Computed values

Compound  Symmetry  Theory  Remark  net magnetization [μB/atom]
AgIr(PO4)2  C2/m, no. 12  DFT-r2SCAN  -  0.00
AgMnCrO5 (silver manganese chromium oxide)  C2/c, no. 15  r2SCAN+rVV10  -  0.50
K2AgP (potassium silver phosphide)  Cmcm, no. 63  DFT-PBE  -  0.00
Co-Ti compound CoTi3  P4/mmm, no. 123  rSCAN  -  0.18
Rb2Na2BeP2 (rubidium sodium beryllium phosphide)  R-3m, no. 166  DFT-r2SCAN  -  0.00
lithium niobate  P42/mnm, no. 136  DFT-r2SCAN  -  0.00
Ac2NiFeO6  C2/m  r2SCAN+U  -  0.60
NbV(BO3)2  P-1, no. 2  r2SCAN+U  -  0.00
Li3CrH3O  Immm, no. 71  DFT-r2SCAN  -  0.00
TmLuO3  R-3  DFT-r2SCAN  4f moments left out  0.00
nickel oxide  Fm-3m, no. 225  r2SCAN+U  -  0.00
AgBiNi2O5 (silver bismuth nickel oxide)  Pmc21, no. 26  DFT-r2SCAN  -  0.29